Computed values

r²SCAN gives orthorhombic CoGeOSe in Pca2_1, #29 a number of 3d electrons per cobalt atom in filled states of 7.4, a Co 3d-band center vs. VBM (occupied states) of -2.47 eV, a number of 4s electrons per germanium atom in filled states of 1.6, a Ge 4s-band center vs. VBM (occupied states) of -5.79 eV, a number of 4p electrons per germanium atom in filled states of 1.4 and a Ge 4p-band center vs. VBM (occupied states) of -3.49 eV.

r²SCAN predicts that rhombohedral Rb4IrO6 in R-3c, #167 has a number of 4p electrons per rubidium atom in filled states of 5.9, a centre of gravity of the occupied Rb 4p states with respect to the Fermi energy of -10.30 eV, a number of 5d electrons per iridium atom in filled states of 5.7, a centre of gravity of the occupied Ir 5d states with respect to the Fermi energy of -6.28 eV, a number of 2p electrons per oxygen atom in filled states of 4.9 and a centre of gravity of the occupied O 2p states with respect to the Fermi energy of -2.59 eV.

r²SCAN gives rhombohedral K7SrY2B15O30 in R32, #155 a number of 2p electrons per oxygen atom in filled states of 5.0 and an O 2p-band center vs. VBM (occupied states) of -2.44 eV.

r²SCAN predicts that monoclinic Mn3NiAs4 in P2/m, #10 has a number of 3d electrons per manganese atom in filled states of 5.6, a centre of gravity of the occupied Mn 3d states with respect to the Fermi energy of -3.17 eV, a number of 3d electrons per nickel atom in filled states of 8.8, a centre of gravity of the occupied Ni 3d states with respect to the Fermi energy of -2.19 eV, a number of 4s electrons per arsenic atom in filled states of 1.7 and a centre of gravity of the occupied As 4s states with respect to the Fermi energy of -11.54 eV.

r²SCAN predicts that orthorhombic beryllium polyphosphate in C222_1, #20 has a number of 3p electrons per phosphorus atom in filled states of 1.1, a P 3p-band center vs. VBM (occupied states) of -5.84 eV, a number of 2p electrons per oxygen atom in filled states of 5.0 and an O 2p-band center vs. VBM (occupied states) of -3.05 eV.

r²SCAN predicts that monoclinic Ni8Pt3Ga in Cm, #8 has a number of 3d electrons per nickel atom in filled states of 8.8, a centre of gravity of the occupied Ni 3d states with respect to the Fermi energy of -2.12 eV, a number of 5d electrons per platinum atom in filled states of 9.0, a centre of gravity of the occupied Pt 5d states with respect to the Fermi energy of -3.92 eV, a number of 4s electrons per gallium atom in filled states of 1.2 and a centre of gravity of the occupied Ga 4s states with respect to the Fermi energy of -7.83 eV.

r2SCAN+rVV10 gives triclinic C10H16N2O9S3 in P-1, #2 a number of 2p electrons per carbon atom in filled states of 2.8, a C 2p-band center vs. VBM (occupied states) of -4.81 eV, a number of 1s electrons per hydrogen atom in filled states of 0.7, a H 1s-band center vs. VBM (occupied states) of -4.83 eV, a number of 2p electrons per oxygen atom in filled states of 4.7 and an O 2p-band center vs. VBM (occupied states) of -2.83 eV.

r²SCAN predicts that trigonal La2Pd9Sn4 in P-3m1, #164 has a number of 5d electrons per lanthanum atom in filled states of 2.0, a centre of gravity of the occupied La 5d states with respect to the Fermi energy of -2.58 eV, a number of 4f electrons per lanthanum atom in filled states of 0.2, a centre of gravity of the occupied La 4f states with respect to the Fermi energy of -2.43 eV, a number of 4d electrons per palladium atom in filled states of 9.3 and a centre of gravity of the occupied Pd 4d states with respect to the Fermi energy of -3.13 eV.

r²SCAN gives rhombohedral Ba2Mg15Zn2 in R-3m, #166 a number of 5p electrons per barium atom in filled states of 6.0, a centre of gravity of the occupied Ba 5p states with respect to the Fermi energy of -13.74 eV, a number of 3d electrons per zinc atom in filled states of 10 and a centre of gravity of the occupied Zn 3d states with respect to the Fermi energy of -7.02 eV.

r2SCAN+U predicts that triclinic MnFe3Sb2(PO4)6 in P1, #1 has a number of 3d electrons per manganese atom in filled states of 4.9, a Mn 3d-band center vs. VBM (occupied states) of -3.27 eV, a number of 3d electrons per iron atom in filled states of 5.6, a Fe 3d-band center vs. VBM (occupied states) of -5.86 eV, a number of 5s electrons per antimony atom in filled states of 1.7 and a Sb 5s-band center vs. VBM (occupied states) of -5.99 eV.

r²SCAN predicts that tetragonal BaMgAu5Si2 in P4/mmm, #123 has a number of 5p electrons per barium atom in filled states of 6.0, a centre of gravity of the occupied Ba 5p states with respect to the Fermi energy of -14.21 eV, a number of 5d electrons per gold atom in filled states of 9.7, a centre of gravity of the occupied Au 5d states with respect to the Fermi energy of -5.00 eV, a number of 3p electrons per silicon atom in filled states of 3.4 and a centre of gravity of the occupied Si 3p states with respect to the Fermi energy of -3.56 eV.

r2SCAN+rVV10 predicts that triclinic C8H20O4P2Se5 in P-1, #2 has a number of 2p electrons per oxygen atom in filled states of 4.6, an O 2p-band center vs. VBM (occupied states) of -5.08 eV, a number of 4p electrons per selenium atom in filled states of 4.2 and a Se 4p-band center vs. VBM (occupied states) of -1.92 eV.